compound  symmetry  case  method  remark  result
D03 GaFe₃  -  Cu dopant on a Fe site (Cu_Fe) (next to 8 Fe), 1/24 substitution  PET-OMat-S (machine-learned potential)  -  substitution energy 0.50 eV
edgarbaileyite (Hg₆Si₂O₇)  -  at a temperature of 300 K  r²SCAN  -  cubic-to-harmonic force ratio in percent at classical thermal displacements 16; percentage contribution of four-phonon processes to the scattering of heat-carrying phonons 29; Wigner coherence term as a percentage of total κ_L 17
α-zinc metaphosphate  -  at a temperature of 300 K  r²SCAN  -  lattice thermal conductivity 4.2 W/m-K; isotope-pure lattice thermal conductivity (LTC) 4.2 W/m-K; lattice contribution to the thermal conductivity with 100 nm grains 3.5 W/m-K; lattice thermal diffusivity 1.8 mm²/s; isochoric heat capacity per unit volume 2.32 MJ/(m³ K); anharmonic phonon linewidth as a percentage of phonon frequency (weighted by heat capacity) 2.4
chromium phosphide  Pnma  -  r²SCAN  -  rate of change of the top mode's frequency with pressure 7.2 cm-1/GPa; Gruneisen parameter of the highest phonon mode 1.56; minimum of −∂ln ω_i/∂ln V over modes with ω_i ≥ 50 cm-1 0.47; incompressibility 85 GPa
CuCa₄P₃  P6₃/mmc  -  HSE  -  theoretical band-gap energy 1.27 eV
Y₆As₅Te  C2/m  -  r²SCAN+rVV10  -  plasma energy ħω_p 3.19 eV; rms electron group velocity at E_F 7.54 ×10⁵ m/s; bulk resistivity × electron mean free path 36.9 ×10⁻¹⁶ Ω m²; minimum plasma energy ħω_p 3.11 eV; ω_p,max 3.31 eV; ρ × λ (best axis) 33.6 ×10⁻¹⁶ Ω m²
SnPbTe₂  P4/mmm  Pb vacancy (V_Pb), at the defect's most favorable μ limit  r²SCAN+rVV10 with HSE06 band edges  Its formation energy is below zero at every Fermi level, so either the crystal takes up this defect in bulk, or a competing phase that would limit it isn't listed  midgap formation energy -0.80 eV
Al₂ZnSiO₆  C2/c  -  r²SCAN  -  bulk modulus 56 GPa